Calculated properties

Task: estimate the DFT-r2SCAN result for TiVSb (space group Pmmn, no. 59) (remark: The state that began with all its spins parallel has lost its moments, and lies 78 meV per spin above this order in r2SCAN, which is far less than parallel spins do in the model. So its spins don't follow the model, and none of these values can be relied on).
Answer: Neel temperature 1080 K, mean field temperature 1650 K, Curie Weiss temperature -1490 K, magnon bandwidth 736 meV, fastest magnon speed 270 km/s and slowest magnon speed 160 km/s

Task: estimate the r²SCAN+U result for FeB2O4 (space group P-1, no. 2).
Answer: Neel temperature 34 K, mean field temperature 92 K, Curie Weiss temperature -65 K, magnon bandwidth 13 meV, fastest magnon speed 3.5 km/s and slowest magnon speed 1.3 km/s

Measurements on CoO (MgO type, Fm-3m) find a Curie-Weiss temperature of -330 K. Measurements on CoO (rock-salt, Fm-3m) find a Néel temperature of 293 K.
Task: estimate the DFT-r2SCAN result for zinc-blende cobalt(II) oxide.
Answer: Neel temperature 55 K, mean field temperature 159 K and Curie Weiss temperature -568 K

Q: What does r²SCAN+U give for ZnNiGaO4 (space group C2/c, no. 15)?
A: The Neel temperature is 38 K, the mean field temperature is 47 K, the Curie Weiss temperature is 41 K, the magnon bandwidth is 44 meV, the fastest magnon speed is 4.0 km/s and the slowest magnon speed is 2.6 km/s.

Q: What does DFT-r2SCAN give for LiPdAlF6 (space group P-31c, no. 163)?
A: The Neel temperature is 26 K, the mean field temperature is 34 K, the Curie Weiss temperature is -30 K, the magnon bandwidth is 8.9 meV, the fastest magnon speed is 5.7 km/s and the slowest magnon speed is 4.5 km/s.

Task: estimate the DFT-r2SCAN result for Sr2Cu2CoAlO7 (space group Ima2, no. 46).
Answer: Neel temperature 278 K, mean field temperature 438 K and magnon bandwidth 362 meV

Task: estimate the DFT-r2SCAN result for Rb2K4Co2O5 (space group P42/mnm).
Answer: Neel temperature 17 K, mean field temperature 315 K, Curie Weiss temperature -323 K and magnon bandwidth 24 meV

Q: What does DFT-r2SCAN give for TiAg4 (space group I4/m, no. 87)?
A: The Neel temperature is 280 K, the mean field temperature is 342 K, the Curie Weiss temperature is -403 K, the magnon bandwidth is 197 meV and the fastest magnon speed is 94 km/s.

Task: estimate the r²SCAN+U result for La2NiSnO6 (space group P21/c).
Answer: Neel temperature 4.7 K, mean field temperature 11 K, Curie Weiss temperature -26 K, magnon bandwidth 4.9 meV and fastest magnon speed 3.1 km/s

Task: estimate the DFT-r2SCAN result for Ti2Fe2Rh2InGa (space group P-4m2, no. 115).
Answer: Neel temperature 538 K, mean field temperature 654 K, Curie Weiss temperature -377 K, magnon bandwidth 252 meV and fastest magnon speed 68 km/s

Task: estimate the r²SCAN+U result for SrCr(AsO4)2 (space group C2/m, no. 12).
Answer: Neel temperature 2.5 K, mean field temperature 14 K and Curie Weiss temperature -11 K

Q: What does r²SCAN+U give for CuZn2TeO6 (space group P21/c)?
A: The Neel temperature is 3.1 K, the mean field temperature is 12 K and the Curie Weiss temperature is -8.3 K.